DFT results

When potassium pentafluorodistannate(II) [P3] is calculated with r2SCAN, the volume of the unit cell is 444.0 Å³, the number of formula units Z is 3 and the volume per atom is 18.50 Å³.
We ran r2SCAN+U on V₃O₅F [Pmn2₁] and found that its volume of the unit cell (Z = 2) is 184.5 Å³.
When CsSrSb [P4/nmm] is calculated with HSE06, the volume of the unit cell (Z = 2) is 290.7 Å³.
When 2H-SnS2 [P-3m1] is calculated with HSE06+D3, the volume of the unit cell (3 atoms) is 70.08 Å³ and the volume per atom is 23.36 Å³.
We ran r2SCAN on UNiAs₂ [P4/nmm] and found that its volume of the unit cell (Z = 2) is 146.2 Å³ and its volume per atom is 18.28 Å³.
We ran PBEsol on CaZnCl₄ [I4₁/a] and found that its volume of the unit cell is 544.1 Å³ and its number of atoms in the cell is 24.
When Hf₄AsN₂S [P6̄m2] is calculated with r2SCAN, the volume of the unit cell is 118.2 Å³, the number of atoms in the cell is 8 and the volume per atom is 14.78 Å³.
When VRuRhZn [F4̄3m] is calculated with r2SCAN+SOC, the volume of the unit cell (16 atoms) is 211.8 Å³.
We ran r2SCAN+rVV10 on SiC₂O₄ [C2/c] and found that its volume of the unit cell (Z = 4) is 358.5 Å³.
When Sr2ZnN2O8 [C2/m] is calculated with r2SCAN, the volume of the unit cell is 341.0 Å³ and the number of atoms in the cell is 26.
When ScInO₃ [R3̄] is calculated with r2SCAN, the volume of the unit cell (hexagonal axes) is 366.3 Å³ and the number of atoms in the cell is 30.
We ran PBE on RbSn(CO3)F [P3m1] and found that its volume of the unit cell is 125.5 Å³, its number of atoms in the cell is 7 and its volume per atom is 17.93 Å³.